Calculated properties

AgCa2Ge (space group P4/mmm) by r²SCAN → field gradient Vzz (Ca) -0.91 ×10²¹ V/m², field gradient's asymmetry (Ca) 0.00, quadrupole coupling size (Ca) 0.897 MHz, highest NQR line (Ca) 0.192 MHz, field gradient Vzz (Ag) 3.63 ×10²¹ V/m², field gradient's asymmetry (Ag) 0.00
GdRu2B2 (space group Fddd) by r²SCAN → field gradient Vzz (Gd) -9.00 ×10²¹ V/m², field gradient's asymmetry (Gd) 0.53, quadrupole coupling size (Gd) 276 MHz, highest NQR line (Gd) 145 MHz, field gradient Vzz (Ru) 11.3 ×10²¹ V/m², field gradient's asymmetry (Ru) 0.67
ZnAg2SiTe4 (space group I-42m) by r²SCAN+rVV10 → field gradient Vzz (Ag) -4.15 ×10²¹ V/m², field gradient's asymmetry (Ag) 0.00, field gradient Vzz (Zn) 2.03 ×10²¹ V/m², field gradient's asymmetry (Zn) 0.00, quadrupole coupling size (Zn) 6.00 MHz, highest NQR line (Zn) 1.80 MHz
CoAgRbBr5 (space group C2/c) by r²SCAN+U+rVV10 → field gradient Vzz (Co) -2.18 ×10²¹ V/m², field gradient's asymmetry (Co) 0.06, quadrupole coupling size (Co) 22.1 MHz, highest NQR line (Co) 4.74 MHz
AlInPd2Ni2Zr2 (space group P-4m2) by r²SCAN → field gradient Vzz (Ni) -0.44 ×10²¹ V/m², field gradient's asymmetry (Ni) 0.49, quadrupole coupling size (Ni) 1.74 MHz, highest NQR line (Ni) 0.904 MHz, field gradient Vzz (Pd) 1.50 ×10²¹ V/m², field gradient's asymmetry (Pd) 0.02
ZrAu2Zn8 (space group Immm) by r²SCAN → field gradient Vzz (Zr) -4.83 ×10²¹ V/m², field gradient's asymmetry (Zr) 0.42, quadrupole coupling size (Zr) 20.6 MHz, highest NQR line (Zr) 5.97 MHz
Au6AgSr2Ge (space group C2/m) by r²SCAN → field gradient Vzz (Sr) 0.80 ×10²¹ V/m², field gradient's asymmetry (Sr) 0.21, quadrupole coupling size (Sr) 5.89 MHz, highest NQR line (Sr) 0.978 MHz, field gradient Vzz (Ag) -12.1 ×10²¹ V/m², field gradient's asymmetry (Ag) 0.14
TlOsO4 (space group I41/a) by r²SCAN → field gradient Vzz (Tl) 1.88 ×10²¹ V/m², field gradient's asymmetry (Tl) 0.00, field gradient Vzz (O) 6.85 ×10²¹ V/m², field gradient's asymmetry (O) 0.80, quadrupole coupling size (O) 4.24 MHz, highest NQR line (O) 1.16 MHz
ZnZr (space group Pnma) by r²SCAN → field gradient Vzz (Zr) 3.49 ×10²¹ V/m², field gradient's asymmetry (Zr) 0.69, quadrupole coupling size (Zr) 14.9 MHz, highest NQR line (Zr) 4.14 MHz, field gradient Vzz (Zn) 4.39 ×10²¹ V/m², field gradient's asymmetry (Zn) 0.19
GaFrGe (space group P-6m2) by r²SCAN → field gradient Vzz (Fr) -36.5 ×10²¹ V/m², field gradient's asymmetry (Fr) 0.00, field gradient Vzz (Ga) 12.3 ×10²¹ V/m², field gradient's asymmetry (Ga) 0.00, quadrupole coupling size (Ga) 50.8 MHz, highest NQR line (Ga) 25.4 MHz
EuCaNCl (space group R3m) by r²SCAN → field gradient Vzz (Ca) 1.38 ×10²¹ V/m², field gradient's asymmetry (Ca) 0.00, quadrupole coupling size (Ca) 1.36 MHz, highest NQR line (Ca) 0.291 MHz, field gradient Vzz (Eu) 3.76 ×10²¹ V/m², field gradient's asymmetry (Eu) 0.00
Au3Pd2Sc3 (space group P-62m) by r²SCAN → field gradient Vzz (Sc) 1.86 ×10²¹ V/m², field gradient's asymmetry (Sc) 0.00, quadrupole coupling size (Sc) 9.91 MHz, highest NQR line (Sc) 2.12 MHz, field gradient Vzz (Pd) 13.4 ×10²¹ V/m², field gradient's asymmetry (Pd) 0.00
TiTa3Ge2C2 (space group P3m1) by r²SCAN → field gradient Vzz (Ti) 0.98 ×10²¹ V/m², field gradient's asymmetry (Ti) 0.00, quadrupole coupling size (Ti) 5.84 MHz, highest NQR line (Ti) 1.25 MHz
IrAgTl2Cl6 (space group Fm-3m) by r²SCAN+rVV10 → field gradient Vzz (Tl) 0.00 ×10²¹ V/m², field gradient Vzz (Ag) 0.00 ×10²¹ V/m², field gradient Vzz (Ir) 0.00 ×10²¹ V/m², field gradient Vzz (Cl) 20.8 ×10²¹ V/m², field gradient's asymmetry (Cl) 0.00, quadrupole coupling size (Cl) 41.0 MHz
Cs2B12H12 (cesium dodecaborate) (space group Fm-3) by r²SCAN → field gradient Vzz (Cs) 0.00 ×10²¹ V/m², field gradient Vzz (B) -0.70 ×10²¹ V/m², field gradient's asymmetry (B) 0.04, quadrupole coupling size (B) 0.686 MHz, highest NQR line (B) 0.343 MHz, field gradient Vzz (H) 1.97 ×10²¹ V/m²
Pd4La2Si3P (space group P4mm) by r²SCAN → field gradient Vzz (P) 3.97 ×10²¹ V/m², field gradient's asymmetry (P) 0.00
U2SrRb2S7 (space group I4/mmm) by r²SCAN+rVV10 → field gradient Vzz (Rb) -0.35 ×10²¹ V/m², field gradient's asymmetry (Rb) 0.03, quadrupole coupling size (Rb) 1.14 MHz, highest NQR line (Rb) 0.570 MHz, field gradient Vzz (Sr) -0.26 ×10²¹ V/m², field gradient's asymmetry (Sr) 0.02
Pt3MgSr2Sb4 (space group P-4m2) by r²SCAN → field gradient Vzz (Sr) 2.11 ×10²¹ V/m², field gradient's asymmetry (Sr) 0.30, quadrupole coupling size (Sr) 15.6 MHz, highest NQR line (Sr) 2.58 MHz, field gradient Vzz (Mg) -0.56 ×10²¹ V/m², field gradient's asymmetry (Mg) 0.00
AlMnAg2Se4 (space group I-4) by r²SCAN+rVV10 → field gradient Vzz (Mn) -0.85 ×10²¹ V/m², field gradient's asymmetry (Mn) 0.00, quadrupole coupling size (Mn) 6.75 MHz, highest NQR line (Mn) 2.03 MHz, field gradient Vzz (Al) -0.09 ×10²¹ V/m², field gradient's asymmetry (Al) 0.00
AlGa3PdNi3 (space group R3) by r²SCAN → field gradient Vzz (Al) -2.11 ×10²¹ V/m², field gradient's asymmetry (Al) 0.00, quadrupole coupling size (Al) 7.49 MHz, highest NQR line (Al) 2.25 MHz
PaLiPN (space group P4/nmm) by r²SCAN → field gradient Vzz (N) 0.24 ×10²¹ V/m², field gradient's asymmetry (N) 0.00, quadrupole coupling size (N) 0.118 MHz, highest NQR line (N) 0.088 MHz
Sn4Pd2Mn (space group R-3m) by r²SCAN → field gradient Vzz (Mn) -5.80 ×10²¹ V/m², field gradient's asymmetry (Mn) 0.00, quadrupole coupling size (Mn) 46.3 MHz, highest NQR line (Mn) 13.9 MHz, field gradient Vzz (Pd) -1.28 ×10²¹ V/m², field gradient's asymmetry (Pd) 0.00
BaSrCu2Ge2 (space group P-3m1) by r²SCAN → field gradient Vzz (Ba) -12.8 ×10²¹ V/m², field gradient's asymmetry (Ba) 0.00, quadrupole coupling size (Ba) 72.9 MHz, highest NQR line (Ba) 36.4 MHz, field gradient Vzz (Sr) -3.46 ×10²¹ V/m², field gradient's asymmetry (Sr) 0.00
Cu2AgPS4 (space group I-42m) by r²SCAN → field gradient Vzz (Ag) 10.1 ×10²¹ V/m², field gradient's asymmetry (Ag) 0.00, field gradient Vzz (Cu) -0.33 ×10²¹ V/m², field gradient's asymmetry (Cu) 0.00, quadrupole coupling size (Cu) 1.78 MHz, highest NQR line (Cu) 0.888 MHz
RuInRa2O6 (space group Fm-3m) by r²SCAN → field gradient Vzz (Ru) 0.028 ×10²¹ V/m², field gradient's asymmetry (Ru) 0.00, quadrupole coupling size (Ru) 0.309 MHz, highest NQR line (Ru) 0.093 MHz, field gradient Vzz (O) 10.5 ×10²¹ V/m², field gradient's asymmetry (O) 0.00
RuSr2KO5 (space group Immm) by r²SCAN → field gradient Vzz (K) 3.18 ×10²¹ V/m², field gradient's asymmetry (K) 0.03, quadrupole coupling size (K) 4.63 MHz, highest NQR line (K) 2.32 MHz, field gradient Vzz (Sr) 4.41 ×10²¹ V/m², field gradient's asymmetry (Sr) 0.74
LaCaON (space group P4/mmm) by r²SCAN → field gradient Vzz (Ca) -4.28 ×10²¹ V/m², field gradient's asymmetry (Ca) 0.00, quadrupole coupling size (Ca) 4.22 MHz, highest NQR line (Ca) 0.905 MHz, field gradient Vzz (La) 9.67 ×10²¹ V/m², field gradient's asymmetry (La) 0.00
PtMg8Ge2 (space group C2/m) by r²SCAN → field gradient Vzz (Ge) -1.96 ×10²¹ V/m², quadrupole coupling size (Ge) 9.28 MHz, highest NQR line (Ge) 1.54 MHz
IrTlLi6O6 (space group R-3m) by r²SCAN → field gradient Vzz (O) 8.94 ×10²¹ V/m², field gradient's asymmetry (O) 0.52, quadrupole coupling size (O) 5.53 MHz, highest NQR line (O) 1.58 MHz
SnGa6Zn3 (space group Cmc21) by r²SCAN → field gradient Vzz (Sn) -10.8 ×10²¹ V/m², field gradient's asymmetry (Sn) 0.75
Cu2ZnO4 (space group Pbcm) by r²SCAN → field gradient Vzz (Cu) -12.9 ×10²¹ V/m², field gradient's asymmetry (Cu) 0.08, quadrupole coupling size (Cu) 68.8 MHz, highest NQR line (Cu) 34.4 MHz, field gradient Vzz (Zn) -3.52 ×10²¹ V/m², field gradient's asymmetry (Zn) 0.94
Ag2Pd9Sb (space group P4/mmm) by r²SCAN → field gradient Vzz (Ag) 0.83 ×10²¹ V/m², field gradient's asymmetry (Ag) 0.00, field gradient Vzz (Sb) -3.97 ×10²¹ V/m², field gradient's asymmetry (Sb) 0.00, quadrupole coupling size (Sb) 52.1 MHz, highest NQR line (Sb) 15.6 MHz